Task: estimate the MACE-MPA-0 (machine-learned potential) result for Hf2ZrTiO8 in Pmm2.
Answer: volume of the conventional unit cell 244.0 Å³ and number of formula units Z 1

Q: What does r²SCAN+rVV10 give for TiMoSe3Te in P3m1?
A: The volume of the conventional unit cell is 135.5 Å³ and the number of formula units Z is 1.

Task: estimate the DFT-LDA result for NaBr2F in P4/mmm.
Answer: volume of the conventional unit cell 87.10 Å³, number of atoms in the cell 4 and volume per atom 21.77 Å³

Q: What does GGA-PBEsol give for L12 Ni3Pd in Pm-3m?
A: The volume of the conventional unit cell (Z = 1) is 46.12 Å³.